Computed values

We ran r²SCAN on H10 Ni1 Sn2 Zr6 [P-62c] and found that its mean Bader basin volume (Zr) is 14.4 Å³, its mean Bader basin volume (Ni) is 12.0 Å³, its mean Bader basin volume (Sn) is 28.2 Å³ and its mean Bader basin volume (H) is 5.5 Å³.
When C19H16BrNO [P21] is calculated with r2SCAN+rVV10, the mean electron effective mass is 4.80 m_e.
When Se4 Si1 Sm1 Tl1 [P21/m] is calculated with r2SCAN+rVV10 (remark: 4f levels left out), the theoretical band gap is 2.1 eV.
When Pd2PtBi [Pmma] is calculated with r2SCAN+rVV10, the mean energy of a set of vacancies is 0.46 eV.
When Cd4 Hg1 Se5 [R3m] is calculated with r2SCAN+rVV10 and r2SCAN, the largest longitudinal e is 0.29 C/m², the largest longitudinal d is 6.9 pC/N, the largest shear d is 12.1 pC/N, the size of hydrostatic d is 0.0 pC/N, the largest longitudinal g is 62.7 mV m/N and the largest thickness coupling k2 is 0.9 %.
We ran r2SCAN+rVV10 on hexagonal Be(10-10) on an orthorhombic Zr2Se(100) substrate and found that its work of separation is 2.17 J/m², its shortest distance across is 2.29 Å and its contact potential is 0.686 eV.
We ran an estimate of Ce³⁺'s light (r2SCAN+U ΔSCF and a learned potential's force constants) on N8 Si5 Sr2 [Pmn21] and found that its estimated Stokes shift of Ce³⁺ is 0.30 eV and its estimated width of each of Ce³⁺'s two emission bands at 300 K is 224 meV.
We ran r²SCAN on the (011) surface of Cd2 Cs5 Tl11 [Amm2] (terminated by Cs over Tl) and found that its work function is 1.4 eV.
When Be1 Ce3 Cr1 S7 [P63] is calculated with r²SCAN, the formation energy is -1.9 eV/atom.
We ran r²SCAN on Au4 Cu2 Pd3 [C2/m] and found that its electrons per atom (filled shells, Pd 4d) is 9.5, its band centre from the Fermi level (filled shells, Pd 4d) is -2.35 eV, its electrons per atom (filled shells, Cu 3d) is 9.8, its band centre from the Fermi level (filled shells, Cu 3d) is -2.16 eV, its electrons per atom (filled shells, Au 5d) is 9.7 and its band centre from the Fermi level (filled shells, Au 5d) is -4.35 eV.
When Mo1 Nb2 Sc1 [Immm] is calculated with r2SCAN+SOC, the density of states within about 0.2 eV of the Fermi level is 1.236 states/eV per atom and the mean Fermi velocity is 3.548 10⁵ m/s.
We ran r2SCAN+rVV10 on Ba2 Bi3 Pt4 Sb1 [P-4m2] and found that its unscreened plasma energy of free electrons is 3.80 eV, its least unscreened plasma energy over polarisations is 1.88 eV, its lowest plasmon is 11.28 eV, its plasmonic quality −ε1/ε2 at 633 nm is 0.23, its sunlight absorbed by an opaque piece is 45 % and its daylight through a 10 nm film is 38 %.